## CaNi2GaSi (I4mm)
DFT-PBEsol results
mean atomic volume: 15.6 Å3/atom